DFT results

According to r²SCAN, Bi2CaZn in P4/nmm, #129 has a net magnetic moment of 0.00 μB per formula unit.
According to AM05, AuCu2Ni in R3m, #160 (remark: doubtful) has a net magnetic moment of 0.32 μB per formula unit.
At the r2SCAN+rVV10 level, As2LaTi in P-3m1, #164 shows a net magnetic moment of 0.00 μB per formula unit.
At the r2SCAN+rVV10 level, BaHgI2 in Fm-3m, #225 shows a net magnetic moment of 0.00 μB per formula unit.
According to WC, Fe4HfPd in F-43m, #216 has a net magnetic moment of 8.08 μB per formula unit.
At the r²SCAN level, InAlN2 in Pna21 shows a net magnetic moment of 0.00 μB per formula unit.
According to HSE, As2BaNb2O11 in R-3c, #167 has a net magnetic moment of 0.00 μB per formula unit.
According to r²SCAN, Al13Hf2NaSiTa2 in P4/nmm, #129 has a net magnetic moment of 0.00 μB per formula unit.
According to r²SCAN, As2Be4GeK in P4mm, #99 has a net magnetic moment of 0.00 μB per formula unit.
According to r2SCAN+rVV10, I2InLi in I4/mcm, #140 has a net magnetic moment of 0.00 μB per formula unit.
According to revPBE, rutile F2Mn in P42/mnm, #136 has a net magnetic moment of 0.00 μB per formula unit.
At the RPBE level, HfMo2IrO8 in C2/m (remark: another spin order may be lower) shows a net magnetic moment of 2.98 μB per formula unit.